Computed values

When Ti₅Be₂B₄ in No. 71 is calculated with DFT (PBEsol), the net moment is 0.00 μB/formula unit.